{"formula": "Hf2Zr3Rh", "sg": "R-3m", "xc": "r2SCAN meta-GGA", "formation energy [eV/atom]": -0.22}